Task: estimate the rev-vdW-DF2 result for PtSbTe (P3m1).
Answer: total magnetic moment per formula unit 0.00 μB

Q: What does r²SCAN give for ThMn₂Si₂ (I4/mmm)?
A: The total magnetic moment per formula unit is 0.00 μB.

Task: estimate the r²SCAN result for hexagonal Y₂O₃ (P3̄m1).
Answer: total magnetic moment per formula unit 0.00 μB

Q: What does r²SCAN give for CaFeS2O8 (C2/m) (remark: other calculations of this phase find no net moment)?
A: The total magnetic moment per formula unit is 4.00 μB.

Task: estimate the vdW-DF3-opt2 result for MgMoS4 (P-42m).
Answer: total magnetic moment per formula unit 0.00 μB

Task: estimate the r²SCAN result for LiLuMn₃O₈ (P3m1) (remark: another spin order may be lower).
Answer: total magnetic moment per formula unit 9.00 μB

Q: What does PBEsol give for NiPtF6 (R-3)?
A: The total magnetic moment per formula unit is 2.0 μB.

Q: What does r²SCAN+U give for Ca₃Mn₂Si₃O₁₂ (I4₁/a)?
A: The total magnetic moment per formula unit is 0.00 μB.

Task: estimate the r²SCAN+rVV10 result for Nb₂MoO₆(SO₄)₂ (R3̄).
Answer: total magnetic moment per formula unit 0.00 μB

Q: What does r²SCAN give for garnet-type Li₃Nd₃Te₂O₁₂ (remark: 4f moments left out)?
A: The total magnetic moment per formula unit is 0.00 μB.

Task: estimate the TASK result for FeMn3Pt3 (P1).
Answer: total magnetic moment per formula unit 0.00 μB

Q: What does r²SCAN give for Sc₃Al₂N₄ (R3̄m)?
A: The total magnetic moment per formula unit is 0.00 μB.

Q: What does optB86b-vdW give for TiAg₂ (P3̄m1)?
A: The total magnetic moment per formula unit is 0.00 μB.

Task: estimate the r²SCAN+D4 result for V₂C (P3̄m1).
Answer: total magnetic moment per formula unit 0.00 μB

Task: estimate the rMGGAC result for Ba₂IrNiO₆ (Fm3̄m) (remark: other calculations of this phase find no net moment).
Answer: total magnetic moment per formula unit 5.0 μB

Task: estimate the r²SCAN result for MnPt (Pnma).
Answer: total magnetic moment per formula unit 0.00 μB

Task: estimate the r²SCAN result for Na₂Mo₇N₁₂ (Cm).
Answer: total magnetic moment per formula unit 0.00 μB

Q: What does r²SCAN+rVV10 give for CaAl₁₂O₁₉ (P6₃/mmc)?
A: The total magnetic moment per formula unit is 0.00 μB.

Q: What does HSE06 give for Li2GeO3 (Cmc21)?
A: The total magnetic moment per formula unit is 0.00 μB.

Task: estimate the r²SCAN result for alpha-PbO2-type SnO₂ (Pbcn).
Answer: total magnetic moment per formula unit 0.00 μB

Q: What does r²SCAN give for BaGaGe₅ (I4̄m2)?
A: The total magnetic moment per formula unit is 0.00 μB.

Task: estimate the r²SCAN+rVV10 result for Cs₂SrSnTe₄ (I4̄2m).
Answer: total magnetic moment per formula unit 0.00 μB

Task: estimate the r²SCAN result for Sc₂Ti₃O₉ (C2/c).
Answer: total magnetic moment per formula unit 0.00 μB

Task: estimate the r²SCAN result for CsPtO₃ (P6₃/mmc).
Answer: total magnetic moment per formula unit 0.00 μB

Q: What does r²SCAN+rVV10 give for YNiAl₂ (Cmcm)?
A: The total magnetic moment per formula unit is 0.00 μB.

Q: What does r²SCAN give for SrZrO₃ (Pnma)?
A: The total magnetic moment per formula unit is 0.00 μB.

Task: estimate the r²SCAN result for VRuPd₂ (P4/mmm).
Answer: total magnetic moment per formula unit 0.00 μB

Task: estimate the r²SCAN result for Sr₃SCl₄ (P3m1).
Answer: total magnetic moment per formula unit 0.00 μB

Task: estimate the r²SCAN+rVV10 result for BaHg₃Bi₂ (P6/mmm).
Answer: total magnetic moment per formula unit 0.00 μB

Task: estimate the vdW-DF-cx result for MnIrO4 (P21) (remark: another spin order may be lower).
Answer: total magnetic moment per formula unit 2.36 μB

Q: What does r²SCAN+rVV10 give for Cs₃BiBr₆ (I4/m)?
A: The total magnetic moment per formula unit is 0.00 μB.

Q: What does r²SCAN+rVV10 give for Sr₄Ag₂C₆Se₅ (R32)?
A: The total magnetic moment per formula unit is 0.00 μB.